Computed values

Calculations on F₆GaLiSn [P312, trigonal] with HSE06+BSE yield a binding energy of the first direct exciton of 1.096 eV, a lowest bright exciton energy of 4.300 eV and a BSE refractive index at 589 nm of 1.803.

Calculations on HgNd₂O₄ [C2/m, monoclinic] with DFT-r2SCAN yield an electronic dielectric constant of 4.38, an ionic part of the relative permittivity of 7.95, a refractive index n of 2.09, a birefringence δ of 0.144, a R (below Eg) of 0.125 and an electronic part of the polarisability (αel) of 14.8 Å³ per formula unit.

With r2SCAN+rVV10, we obtain for Te₃ZnZr [Pnma, orthorhombic] a theoretical density of 6.03 g/cm3, an energy above the convex hull of competing phases of 47 meV/atom, a cohesive energy Ec of 3.84 eV/atom and a density of states at the Fermi energy of 0.05 per eV per atom.

With DFT-r2SCAN, we obtain for dolomite-type B₂CaO₆Sn(101̄4) surface (O termination above O and B) a surface formation energy of 0.95 J m⁻².

With HSE06+D3, we obtain for Na₂OSb₂Ti₂ [I4/mmm, tetragonal] (remark: in its own antiferromagnetic order) a net spin moment of 0.00 μB/atom.

With r2SCAN+rVV10, we obtain for SrF₂ (110) with a LaH₂ (110) overlayer, fit 3 (remark: this method failed a lab check: work of separation) a W_sep of 1.50 J m⁻².

Calculations on AuLaMgZn₂ [Imm2, orthorhombic] with DFT-r2SCAN yield an energy width ΔE of the hyperbolic window of 0.00 eV and a mean ε2 over 800–2500 nm (interband only, no Drude term) of 38.

With DFT-r2SCAN, we obtain for BaCr5Se8 [C2/m] an elastic modulus c11 of 99.6 GPa, an elastic modulus c12 of 33.2 GPa, an elastic modulus c13 of 46.0 GPa, an elastic modulus c22 of 122 GPa, an elastic modulus c23 of 39.6 GPa and an elastic modulus c33 of 105 GPa.

With DFT-r2SCAN, we obtain for ordered Ba₀.₅Sr₀.₅In [P4/mmm, tetragonal] a shear elastic modulus of 17.7 GPa, a Young's modulus E of 43.9 GPa, a Poisson coefficient of 0.24, a theoretical density of 5.24 g/cm3, an inverse volume compressibility of 28.1 GPa and an elastic anisotropy (universal index) of 1.4.

With DFT-HSE06, we obtain for V_Si in AgCdCuS₄Si [I4̄, tetragonal] a (-3/-4) charge transition level above the VBM of 2.10 eV and a (-3/-4) charge transition level below the CBM of 0.01 eV.

Calculations on TaNiP2 [Pnma] with r2SCAN + SOC (remark: The undoped crystal's own electrons and holes change the coefficient by 10 μV/K or more up to 10²¹ per cm³ at 300 K, up to 10²¹ at 600 K and up to 10²¹ at 900 K, and the second set's often at heavier doping and lower temperature too. Those values hang on the overlap, and on giving electrons and holes the same relaxation time. r2SCAN can close a real gap) yield a Seebeck tensor component Saa at 900 K without doping of -17 μV/K, an intrinsic Seebeck coefficient along the b axis at 300 K of 19 μV/K, an intrinsic Seebeck coefficient along the b axis at 600 K of 26 μV/K and an intrinsic Seebeck coefficient along the b axis at 900 K of 26 μV/K.

With r2SCAN+rVV10 with HSE06 band edges, we obtain for Sr on Ag's site in K5AgO2S [P4/mmm] a no. of unpaired e⁻ (charge +1) of 0.00 and a no. of unpaired e⁻ (charge 0) of 1.

With r2SCAN+rVV10 shifted to the HSE06 gap, we obtain for Ba2FeS3 [Pnma] a n∞ of 2.22, an electronic dielectric constant of 4.94, a refractive index n (λ = 589 nm) of 2.35, a Δn (long-wavelength limit) of 0.054, a Δn at 589 nm of 0.087 and an absorption threshold for vertical transitions at α = 1 μm⁻¹ of 2.47 eV.

Calculations on H₂Rb₂S [C2/c, monoclinic] with DFT-r2SCAN yield a conduction-band effective mass of 0.62 m₀.

Calculations on Rh6AuZn5 [Immm] with DFT-r2SCAN yield an energy width ΔE of the hyperbolic window of 0.00 eV and a mean ε2 over 800–2500 nm (interband only, no Drude term) of 41.

With HSE06 + SOC, we obtain for the InP–In₀.₈₇₅Ga₀.₁₂₅As₀.₈₇₅P₀.₁₂₅ heterointerface (substrate: InP(001)) a conduction band offset Ec(In₀.₈₇₅Ga₀.₁₂₅As₀.₈₇₅P₀.₁₂₅) − Ec(InP) of -0.404 eV, a valence band offset Ev(InP) − Ev(In₀.₈₇₅Ga₀.₁₂₅As₀.₈₇₅P₀.₁₂₅) of -0.496 eV, a computed energy gap of InP of 1.38 eV and a computed energy gap of In₀.₈₇₅Ga₀.₁₂₅As₀.₈₇₅P₀.₁₂₅ of 0.485 eV.

Calculations on mobile holes (h⁺) in Bi₃O₅ [P1̄, triclinic] with r2SCAN + SOC (remark: The undoped crystal's own electrons and holes change the coefficient by 10 μV/K or more up to 10¹⁸ per cm³ at 900 K, and the second set's often at heavier doping and lower temperature too. Those values hang on the gap, and on giving electrons and holes the same relaxation time. r2SCAN usually makes a gap too narrow. HSE06 gives these bands a gap of 2.10 eV) yield a max. power factor/τ (T = 300 K) of 12 ×10¹⁰ W/(m K² s), a max. power factor/τ (T = 600 K) of 17 ×10¹⁰ W/(m K² s) and a max. power factor/τ (T = 900 K) of 17 ×10¹⁰ W/(m K² s).

With DFT-r2SCAN, we obtain for HfMg₂Rh₃ [P3̄m1, trigonal] a shortest Hf–Rh bond length of 2.64 Å and a shortest Mg–Rh bond length of 2.66 Å.

Calculations on B₄MoTb [Pbam, orthorhombic] with GW (G0W0 from HSE06) (remark: 4f levels left out) yield a computed bandgap energy of 0.43 eV.

Calculations on Ca₂F₈NaPu [I4/mmm, tetragonal] with r2SCAN+U yield a fully spin-polarised energy range at the top of the valence band of 4.23 eV and an absolute difference between majority- and minority-spin CBM energies of 1.50 eV.

Calculations on IrSr₂Zn₂ [C2/m, monoclinic] with DFT-r2SCAN yield a DOS at EF with SOC of 0.46 per eV per atom.

With DFT-r2SCAN, we obtain for cobalt digermanide [I4/mcm, tetragonal] a shortest Co–Ge bond length of 2.49 Å.

With r2SCAN+rVV10, we obtain for C₈H₈CaO₈ [P1̄, triclinic] a computed bandgap energy of 2.37 eV.

Calculations on ZnSnAsP [Cc] (at 300 K) with DFT-r2SCAN yield a phonon frequency below which 50% of the heat is carried for a grain size of 100 nm of 62 cm-1 and a phonon frequency below which 90% of the heat is carried for a grain size of 100 nm of 122 cm-1.